{"formula": "Pd2AuSn4", "sg": "R-3m", "xc": "r²SCAN", "bulk elastic modulus [GPa]": 94}
{"formula": "CoCrSe4", "sg": "P2/m", "xc": "r2SCAN+rVV10", "bulk elastic modulus [GPa]": 55}
{"formula": "BiTeO3I", "sg": "P21/c", "xc": "r2SCAN+D4", "bulk elastic modulus [GPa]": 26}
{"formula": "ErTiGe", "sg": "P4/nmm", "xc": "r²SCAN", "bulk elastic modulus [GPa]": 96}
{"formula": "YLa3Sr3Te8", "sg": "R-3m", "xc": "r2SCAN+rVV10", "bulk elastic modulus [GPa]": 41}
{"formula": "TaSe3", "sg": "P21/m", "xc": "r2SCAN+rVV10", "bulk elastic modulus [GPa]": 49}
{"formula": "C12H14Cl2", "sg": "P21/c", "xc": "r2SCAN+rVV10", "bulk elastic modulus [GPa]": 13}
{"formula": "In4NiCa", "sg": "Cmcm", "xc": "r²SCAN", "bulk elastic modulus [GPa]": 62}
{"formula": "Zn5PtLa6", "sg": "Cmmm", "xc": "r²SCAN", "bulk elastic modulus [GPa]": 56}
{"formula": "Sn4Cu2Ca3", "sg": "C2/m", "xc": "r²SCAN", "bulk elastic modulus [GPa]": 53}
{"formula": "Ga4ZnIr", "sg": "I4/mcm", "xc": "r²SCAN", "bulk elastic modulus [GPa]": 107}
{"formula": "C10H22Br2N4O2", "sg": "P-1", "xc": "r2SCAN+rVV10", "bulk elastic modulus [GPa]": 18}
{"formula": "Cs2S5", "sg": "P212121", "xc": "r2SCAN+rVV10", "bulk elastic modulus [GPa]": 14}
{"formula": "Hf2Zn3Al", "sg": "Pmm2", "xc": "r²SCAN", "bulk elastic modulus [GPa]": 124}
{"formula": "Ge3Te4", "sg": "C2/m", "xc": "r2SCAN+rVV10", "bulk elastic modulus [GPa]": 44}
{"formula": "AuRuSc2", "sg": "P4/mmm", "xc": "r²SCAN", "bulk elastic modulus [GPa]": 132}
{"formula": "La3O4", "sg": "P-3m1", "xc": "r²SCAN", "bulk elastic modulus [GPa]": 91}
{"formula": "La4PTe2Se", "sg": "P2/m", "xc": "r2SCAN+rVV10", "bulk elastic modulus [GPa]": 67}
{"formula": "NiCa", "sg": "P63/mmc", "xc": "r2SCAN+rVV10", "bulk elastic modulus [GPa]": 35}
{"formula": "Cu6AuSi", "sg": "Amm2", "xc": "r²SCAN", "bulk elastic modulus [GPa]": 161}
{"formula": "Ga2RuCo", "sg": "Fm-3m", "xc": "r²SCAN", "bulk elastic modulus [GPa]": 186}
{"formula": "MgTlBO3", "sg": "P213", "xc": "r²SCAN", "bulk elastic modulus [GPa]": 64}
{"formula": "Y2TeSe2", "sg": "Immm", "xc": "r2SCAN+rVV10", "bulk elastic modulus [GPa]": 44}
{"formula": "RbSr2NaCl6", "sg": "R3", "xc": "PBEsol", "bulk elastic modulus [GPa]": 22}